DFT results

* MgHfPt4Zn2 (P4/mmm): r2SCAN L* (CIELAB colour) 78, a* coordinate in CIELAB color space 1, CIELAB b* (+ yellow, − blue) 4, C*_ab 4
* Nb2Te2S (P21/m): r2SCAN abs. cross section per particle volume (small sphere in water, 400–700 nm) 9.3 μm²/μm³, abs. cross section per particle volume (small sphere in water, 700–1350 nm) 5.6 μm²/μm³